DFT results

Compound & Space group & System & Theory & Remark & Result \\
\hline
Hf2NiP & P21/m & - & r2SCAN & metallic, and in good metals electrons carry most of the heat & K/μ 1.70; vl 5.22 km s⁻¹; transverse speed of sound 3.00 km s⁻¹; mean acoustic wave velocity 3.33 km s⁻¹; Debye temperature TD 393 K; minimum lattice thermal conductivity 0.98 W/(m·K) \\
AuBr4Tl & C2/m & under biaxial strain of -0.75% in the (010) plane & r2SCAN+rVV10 & without LO-TO splitting & top zone-centre optical mode 243 cm-1 \\
SrPdZn2Al & Imm2 & - & r2SCAN & - & average QTAIM atomic volume of Sr 18.9 Å3; average QTAIM atomic volume of Pd 28.2 Å3; average QTAIM atomic volume of Zn 20.0 Å3; average QTAIM atomic volume of Al 13.9 Å3 \\
ordered Co3Ge0.5Si0.5 & P4/mmm & - & r2SCAN & - & bulk modulus 202 GPa \\
Sr2NiCu & R3m & neutral Sr vacancy (site 2 of 2), 28-atom cell & HSE06 & - & density of states N(E) averaged over approximately EF ± 0.4 eV 0.510 states/eV per atom \\
Cs4RbK3H8 & R-3m & - & r2SCAN+rVV10 shifted to the HSE06 gap & - & refractive index n (λ → ∞) 1.67; high-frequency dielectric constant ε∞ 2.77; index of refraction n for 589 nm light 1.72; static electronic birefringence 0.004; optical anisotropy Δn (589 nm) 0.004; Abbe number 16 \\
Zr2NiAl & P21/m & - & r2SCAN & - & Vzz(Ni) -2.20 ×10²¹ V/m²; (Vxx − Vyy)/Vzz at the Ni site 0.75; Ni quadrupolar coupling constant CQ (absolute value) 8.60 MHz; frequency of the uppermost Ni NQR line 4.68 MHz; Vzz(Al) -2.07 ×10²¹ V/m²; (Vxx − Vyy)/Vzz at the Al site 0.29 \\
ScFe6Sn6 & P6/mmm & - & r2SCAN & - & average phonon frequency of the Sc atoms 170 cm-1; average phonon frequency of the Fe atoms 187 cm-1; average phonon frequency of the Sn atoms 131 cm-1 \\
BeGeAsP & I212121 & - & r2SCAN & - & barycentre of the filled part of the As 4p band referenced to the valence band edge Ev -3.21 eV; number of electrons in occupied 3p states per P atom 3.6; barycentre of the filled part of the P 3p band referenced to the valence band edge Ev -3.48 eV \\
(100) Ag2Au2Sr surface & I4/mmm & d_slab = 8.3 Å & HSE06 & doubtful: it includes the strain energy of another functional's geometry & specific surface energy 0.78 J/m² \\
CdF6NiTl2 & Fm-3m & - & r2SCAN+U & - & energy above the hull (EAH) 0.0 meV per atom; density 7.56 g/cc; formation enthalpy with spin-orbit coupling -2.192 eV atom⁻¹ \\
CdPb3SnTe5 & R3m & under biaxial strain of -0.8% in the (0001) plane & r2SCAN & - & a-axis lattice constant 4.498 angstrom; length of lattice vector c 55.94 angstrom; density 7.577 g/cc; average nearest-neighbor distance ⟨dNN⟩ 3.171 angstrom; shortest center-to-vertex distance in the Cd coordination polyhedron 3.077 angstrom; longest Cd bond length in the first coordination shell 3.081 angstrom \\
C14H12Br2O2 & C2/c & - & r2SCAN+rVV10 & - & energy above the hull (EAH) 233 meV per atom; atomisation energy per atom 4.93 eV atom⁻¹; density 1.91 g/cc \\
CuKSe & P63/mmc & - & r2SCAN & - & average QTAIM atomic volume of K 20.7 Å3; average QTAIM atomic volume of Cu 18.9 Å3; average QTAIM atomic volume of Se 32.7 Å3 \\
Pm-3m LaCd(100) on P4/nmm WO3(001) & - & - & r2SCAN+rVV10 with HSE06 band edges & this method failed a lab check: a barrier's change between two metals on one substrate & n-type Schottky barrier -0.984 eV; p-type Schottky barrier 2.65 eV \\
(100) BiCs2F6Rb surface & Fm-3m & outermost layer F, subsurface 2 Cs, from the bulk band edges & HSE06 & - & E_vac − E_VBM 6.33 eV \\
As7Ce2Cu9Mn3 & P-6 & - & r2SCAN & - & site magnetic moment (max.) 4.09 μ_B; magnetization 0.00 T; magnitude of the spin polarisation P at the Fermi energy 0.00 % \\
MgB12H12 & Cc & - & r2SCAN+rVV10 & - & energy above the hull (EAH) 0.0 meV per atom; atomisation energy per atom 4.47 eV atom⁻¹; density 1.32 g/cc \\
TiSnPtSe6 & P3m1 & +2% uniaxial strain along [1-100], other dimensions held & r2SCAN+rVV10 & - & density of states N(E) averaged over approximately EF ± 0.2 eV 0.154 states/eV per atom \\
GaLiO4Si & Pna21 & - & r2SCAN & - & high-frequency dielectric constant ε∞ 2.64; ε0 − ε∞ 2.89; index of refraction (n) 1.62; Δn 0.026; optical reflectivity at photon energies below Eg 0.057; electronic polarizability volume 7.01 Å³ per formula unit \\
BaMg6Ge2 & P4/mmm & - & r2SCAN & - & density of states at the Fermi level 0.25 per eV per atom \\
AsCaO6V & P-31c & - & r2SCAN & - & number of electrons in occupied 2p states per O atom 4.9; barycentre of the filled part of the O 2p band referenced to the valence band edge Ev -2.14 eV \\
Y2MgGe2 & P4/mbm & - & r2SCAN & - & ρ(300 K) 33.0 μΩ cm \\
Sr2PtN2 & I4/mmm & - & r2SCAN & - & single-axis rms displacement u_rms (Sr, 0 K) 0.040 angstrom; single-axis rms displacement u_rms (Pt, 0 K) 0.032 angstrom; single-axis rms displacement u_rms (N, 0 K) 0.062 angstrom \\
Bi3B6O14 & P1 & - & r2SCAN & - & m* of holes at 4° from the normal to (100) 1.3 m_0; hole effective mass at 15° from the normal to the ac plane 3.2 m_0; hole effective mass at 16° from the c axis 9.6 m_0 \\
Ga5P3Se3 & Pmm2 & - & r2SCAN & - & single-axis rms displacement u_rms (Ga, 0 K) 0.043 angstrom; single-axis rms displacement u_rms (P, 0 K) 0.047 angstrom; single-axis rms displacement u_rms (Se, 0 K) 0.044 angstrom \\
Ca2Mo3O8 & P63mc & - & r2SCAN+U & - & hole effective mass in the ab plane 9.6 m_0 \\
Cr3Ni3Rh2 & Immm & - & r2SCAN+SOC & - & m_orb(Rh) for M ∥ a 0.009 μ_B; orbital magnetic moment of rhodium with spins along the b axis 0.008 μ_B \\
TaNb2Au6Pb3 & Cmmm & - & HSE06 & - & density of states N(E) averaged over approximately EF ± 0.4 eV 0.490 states/eV per atom \\
Cu(001) on CdF2(111) (fluorite structure) & - & - & r2SCAN+rVV10 & - & interfacial distance 1.98 angstrom \\
GaSe(0001) (P-6m2)/rhombohedral SnSb2Te4(0001) & - & - & r2SCAN+rVV10 & - & work of separation (WoS) 0.22 J/m²; shortest interatomic distance across the interface 3.74 angstrom; interfacial dipole shift -0.02 eV \\
BaCuGeSi2Sr & Fmmm & - & r2SCAN & - & ε1 at 633 nm 11; imaginary permittivity ε″ at 633 nm 13 \\